Simulation summary

Pu2ClF6 [Immm]
functional: r2SCAN+U
N_6d(EF) of Pu in states/(eV·Pu atom): 0.014
N_5f(EF) of Pu in states/(eV·Pu atom): 2.75
N_3p(EF) of Cl in states/(eV·Cl atom): 0.15
N_2p(EF) of F in states/(eV·F atom): 0.039

tetragonal scheelite bismuth vanadate [I4₁/a], (001) plane strained biaxially by +1.6%, remaining dimensions unchanged
functional: HSE06
mean nearest-neighbour (NN) spacing: 1.843 Å
minimum first-shell distance around O: 1.717 Å
distance from oxygen to the furthest atom in its first coordination sphere: 1.717 Å

BaLaAgSeS2 [Cmcm]
functional: r2SCAN+rVV10 and r2SCAN
electron Fröhlich parameter αe: 2.45
electron-polaron binding energy Eb: 64 meV
m*_pol (electron): 1.6 m₀
Fröhlich α (holes): 2.23
binding energy E_pol of a hole polaron: 58 meV
m_pol (holes): 1.2 m₀

C₁₈H₈F₆N₂ [P2₁/c]
functional: r2SCAN+rVV10
NN C–H separation: 1.08 Å
NN C–N separation: 1.16 Å
NN C–F separation: 1.34 Å
C–C nearest-neighbor distance: 1.37 Å

BaIrSbO₆ [P312]
functional: r2SCAN shifted to the HSE06 gap
no(589 nm): 1.53
refractive index at 589 nm for light polarized along c: 2.26

Sc₃GeS₂ [Immm], wavelength: 633, thickness: 10
functional: PBEsol
lowest of the three principal plasma energies: 3.98 eV
Ep,mid/Ep,max of the three principal plasma energies: 0.90
reflectance at 633 nm: 43 %
−Re(ε)/Im(ε) at a wavelength of 633 nm: 0.00
CIE 1976 lightness (L*): 72
a*: -1

K5V2O6(O2)3 [P1]
functional: r2SCAN
D_calc: 2.59 g/cm³
signed distance to the hull of all other phases (positive above): 88 meV atom⁻¹
cohesive energy: 4.27 eV/atom

La2Cu4AlSi3 [P-4m2]
functional: r2SCAN
interband contribution to ε2 at 0.5 eV: 60
interband contribution to ε2 at 0.75 eV: 27
interband contribution to ε2 at 1 eV: 19
interband contribution to ε2 at 1.25 eV: 14
interband contribution to ε2 at 1.5 eV: 15
interband contribution to ε2 at 2 eV: 16